r2SCAN meta-GGA predicts that AgPd6As (C2/m, No. 12) has a mean Pd Bader volume of 15.6 Å3, a mean Ag Bader volume of 15.6 Å3 and a mean As Bader volume of 13.7 Å3.
r2SCAN meta-GGA predicts that In2Au6Cu (P42/mnm, No. 136) has a resistivity × MFP, worst axis of 13.3 ×10⁻¹⁶ Ω m².
r2SCAN+U predicts that WMgEuSrO6 (F-43m, No. 216) has a ⟨μ_spin(Eu)⟩ including induced moments of 6.99 Bohr magnetons.
r2SCAN+rVV10 predicts that Sn (100) (I41/amd)/MoO2 (10-1) (P21/c), coincidence cell 4 has an ideal work of separation (W_sep) of 0.720 J m-2, a shortest interatomic distance across the interface of 2.17 Å and a junction contact potential of -0.626 eV.
r2SCAN+rVV10 predicts that BeCdTe2 (P-4m2, No. 115) has a ρ_calc of 5.57 g/cm3 and a cohesion energy of 2.99 eV atom⁻¹.
r2SCAN and r2SCAN+rVV10 gives TeSe (P1, No. 1) (remark: signs depend on the cell's orientation) a 53 component of the linear electro-optic tensor r of -2.28 pm/V, a 13 component of the linear electro-optic tensor r of 2.04 pm/V, a 31 component of the linear electro-optic tensor r of -2.04 pm/V, a 43 component of the linear electro-optic tensor r of 1.97 pm/V, a 61 component of the linear electro-optic tensor r of 1.58 pm/V and a 12 component of the linear electro-optic tensor r of 1.32 pm/V.
r2SCAN meta-GGA gives CaSrSi2 (Amm2, No. 38) a bulk modulus K of 50 GPa.
r2SCAN meta-GGA predicts that Au6Sr5Ba (Cmmm, No. 65) has an interband contribution to ε2 at 3 eV of 5.4 and an interband contribution to ε2 at 5 eV of 5.0.
r2SCAN meta-GGA gives Fe2NbHf (P4/mmm, No. 123) a bare Drude plasma energy of 3.87 eV, a position of the lowest plasmon resonance of 20.00 eV, a solar absorptance at zero transmittance of 42 %, a VLT (10 nm film) of 17 % and an avg. Im ε_inter for λ from 800 to 2500 nm of 37.
r2SCAN meta-GGA gives SrCu3Ga2 (Cmcm) a DOS(EF) of 0.42 per eV per atom.
r2SCAN meta-GGA gives GaRh5Nb2 (Pbam, No. 55) a DOS(EF) of 0.18 per eV per atom.
PET-MAD-S 1.6 (machine-learned potential) gives P substituting for Po in Ba2CuPoO6 (Fm-3m) (1 in 4) a substitution energy E_sub of -3.1 eV.